crystal  symmetry  system  method  remark  E_f [eV atom⁻¹]
AgNi2VS4  P-42m  -  HSE06  doubtful: it includes the strain energy of another functional's geometry  -0.72
Mo₃WS₆  Pm  -  SOGGA11  -  -0.65
Co4SnSe8  F-43m  -  r²SCAN  -  -0.33
SrPd3Si2  C2/m  -  r²SCAN  -  -0.74
palladium metaarsenate (PdAs₂O₆)  P3̄1m  -  r²SCAN  -  -1.09
AlAg₂Cu₅  C2/m  -  PBEsol  -  -0.01
Y₆AgAu₃In₂  I4mm  -  PBEsol  -  -0.68
Tl₄PdP₂S₈  P1̄  -  r2SCAN+rVV10  -  -0.49
IrPtB  P2₁/m  -  r²SCAN  -  -0.23
La3YAu4  P4/mmm  -  r²SCAN  -  -0.85
PtCu₈  I4/mmm  -  LDA  doubtful: it includes the strain energy of another functional's geometry  -0.04
La₅CSe₄  I4  -  r2SCAN+rVV10  -  -1.86
Sr5CaAs4P2  Amm2  -  BEEF-vdW  doubtful: it includes the strain energy of another functional's geometry  -1.09
Co₂PtNi₉  P4/mmm  -  MACE-MPA-0 (machine-learned potential)  -  -0.02
Tl₂ZnCl₂F₂  C2/m  -  r2SCAN+rVV10  -  -1.78
TiTaNb₂  Pmmm  -  r²SCAN  -  0.04
BaGa2SnO6  P4/mmm  -  PBEsol  -  -1.71
Ru2PtNiAl4  P4mm  -  mBEEF  -  -0.94
ZrTiRu₂Rh₂Al₂  R3m  -  HSE06  -  -1.19
Ti₆Al₂C  P4/mmm  -  PET-MAD-S 1.6 (machine-learned potential)  -  -0.52
Mg₃Cu₇Si₄  C2/m  -  r²SCAN  -  -0.10
Ba₃GeO₅  P4̄3m  -  MACE-MPA-0 (machine-learned potential)  -  -2.58
Y₄P₃Te  P6₃/mmc  -  r²SCAN  -  -1.86
NiₓMg₁₋ₓTa₂O₆ (x = 0.083)  P4₂/mnm  random alloy  r2SCAN+U  -  -3.20